Sr$_{4}$Ag in I4/m, #87
functional: r2SCAN+D3(BJ)
volume of the unit cell: 437.7 Å³
number of formula units Z: 2

TiV$_{4}$SiSb$_{2}$ in I4/mcm, #140
functional: DFT (r2SCAN)
conventional cell volume (Z = 4): 510.1 Å³
volume per atom: 15.94 Å³

KO$_{3}$Br in R3m, #160
functional: PBE+D3
unit cell volume (hexagonal axes): 267.1 Å³
number of formula units Z: 3

B3 beryllium telluride
functional: MS2
volume of the conventional unit cell (8 atoms): 177.8 Å³

MnRhPtAl in F-43m
functional: r2SCAN+rVV10
unit cell volume (Z = 4): 223.1 Å³

Sr$_{2}$NiCuP$_{2}$ in P$\bar{6}$m2, #187
functional: PET-OMat-S (machine-learned potential)
unit cell volume (Z = 1): 123.2 Å³
volume per atom: 20.54 Å³

Sn2SiSe4 in Pc
functional: DFT (r2SCAN)
unit cell volume (Z = 2): 443.9 Å³

CdZn$_{5}$STe$_{5}$ in P3m1, #156
functional: Stillinger-Weber (force field)
cell volume V (Z = 1): 330.9 Å³